With PET-OMat-S (machine-learned potential), we obtain for Co4ZnGa3 (R-3m) a mean atomic volume of 11.9 Å³/atom.
Calculations on niobium chromium carbide (Nb3CrC4) (Pm-3m) with AM05 yield a mean atomic volume of 10.6 Å³/atom.